Compound & Space group & Method & E$_{hull}$ [meV per atom] & Cohesive energy [eV/atom] & Theoretical density [g cm⁻³] \\
\hline
ScIn$_2$CrS$_6$ & R3, rhombohedral & DFT-r2SCAN & 54 & 4.15 & 4.19 \\